Formula, Space group, System, Method, Remark, Result, experiment
Cl6KOsRb, P312, -, r2SCAN+rVV10, -, field gradient Vzz (Rb) -0.49 ×10²¹ V/m²; field gradient's asymmetry (Rb) 0.52; quadrupole coupling size (Rb) 1.58 MHz; highest NQR line (Rb) 0.826 MHz; field gradient Vzz (K) 1.64 ×10²¹ V/m²; field gradient's asymmetry (K) 0.21, -
FeInO3, R-3, -, r2SCAN+U, -, net moment 0.00 μB/atom, -
"Fm-3m CoSi2(111) on P42/mnm IrO2(110), fit 2", -, -, r2SCAN+rVV10, -, work of separation 3.21 J/m²; shortest distance across 1.65 Å; contact potential -0.885 eV, -
F6MnW, R-3, "(01-12) surface plane, F termination above 2 F", r2SCAN+U, -, moment within spheres of topmost atoms (W) 0.84 μB; moment within spheres of topmost atoms (Mn) 4.16 μB, -
AuBa2Ga, R3m, -, r2SCAN+rVV10, -, mean Bader basin volume (Ba) 49.1 Å³; mean Bader basin volume (Au) 33.4 Å³; mean Bader basin volume (Ga) 28.1 Å³, -
C12H10ClNO2Ru, P-1, -, r2SCAN+rVV10, -, bulk over shear modulus 2.35; longitudinal sound speed 3.42 km/s; transverse sound speed 1.78 km/s; mean sound speed 1.99 km/s; Debye temperature 276 K; minimum lattice thermal conductivity 0.84 W/(m K), -
ordered Mg0.5Hg0.5Te, P-4m2, -, B3LYP+SOC, -, computed band gap 1.22 eV, -
Zr3Ir6FeCo2, C2/m, -, DFT-PBEsol, not the ground state, net moment 0.18 μB/atom, -
Cu2GeTe4Zn, I-42m, -, r2SCAN+rVV10, -, density 6.01 g/cm³; energy above competing phases 14 meV/atom; cohesive energy 3.21 eV/atom; states at Fermi level 0.04 per eV per atom, "density = 6.067 g/cm³ (stannite, 300 K, X-ray)"
WMn2B4, Immm, "(112) surface, ending in B over MnB", DFT (r2SCAN), -, work function 4.75 eV, -
Mn2Se4Si, Pnma, -, DFT (r2SCAN), -, elastic constant (C11) 80.5 GPa; elastic constant (C12) 35.2 GPa; elastic constant (C13) 30.9 GPa; elastic constant (C22) 77.9 GPa; elastic constant (C23) 30.8 GPa; elastic constant (C33) 123 GPa, -
amorphous Al48Si47Sr5 oxynitride with 23% N, -, -, a learned potential, -, density 2.842 g/cm³; number density 79.722 atoms/nm³; mean coordination of the cations 4.283, -
cubic SrTiO3, Pm-3m, "La substituting for Sr, 1 in 8", DFT (r2SCAN), doubtful, substitution energy -1.11 eV, -
ordered Ba0.5Sr1.5PBr, Cm, -, r2SCAN+rVV10 shifted to the HSE06 gap, -, computed onset above band gap 0.09 eV; onset of direct absorption at 10 per μm 2.64 eV; direct absorption at 589 nm 0.00 per μm; efficiency of an ideal solar cell 0.5 μm thick by direct absorption 17.1 %, -
EuKO8W2, C2/c, -, r2SCAN shifted to the HSE06 gap, -, refractive index at long wavelengths 1.97; electronic permittivity 3.87; refractive index at 589 nm 2.01; birefringence at long wavelengths 0.046; birefringence at 589 nm 0.052; Abbe number 31, -
B4 magnesium selenide, -, -, r2SCAN+rVV10 shifted to the HSE06 gap, -, onset of direct absorption at 1 per μm 3.75 eV; computed onset above band gap 0.06 eV; onset of direct absorption at 10 per μm 4.87 eV; direct absorption at 589 nm 0.00 per μm; efficiency of an ideal solar cell 0.5 μm thick by direct absorption 0.4 %, -
Mn3TiP6Te2O24, R3, -, r2SCAN+U, -, energy of formation -2.22 eV/atom, -
B2GaMn5, I4/mcm, on the lattice of Mn5B2Si, DFT-PBEsol, -, computed band gap 0.00 eV, -
Pt2Si3, P6_3/mmc, +1% uniaxial strain along [11-20], PET-OMat-S (machine-learned potential), -, volume 16.3 Å³/atom, -
α-potassium tetrahydroaluminate, -, -, DFT (r2SCAN), -, computed band gap 5.55 eV, -
Cs2PuI4Cl2, C2/m, -, r2SCAN+rVV10, -, computed least direct gap 0.77 eV; computed band gap with spin-orbit coupling 0.87 eV, -
amorphous Al59Sc20Si16Sr5 oxide, -, -, DFT (r2SCAN), a learned potential made the glass, formation energy -3.221 eV/atom, -
CoLa3Pt, P2_1/c, -, DFT (r2SCAN), -, "electrons per atom (filled shells, Pt 5d) 8.9; band centre from the Fermi level (filled shells, Pt 5d) -3.49 eV", -
HfPtSe8Sn2, Cm, "freestanding sheet, 1 layer", HSE06+D3, -, mean distance to the nearest neighbour 2.598 Å; height between the outermost atoms 3.202 Å; lattice constant a 3.758 Å; lattice constant b 12.77 Å, -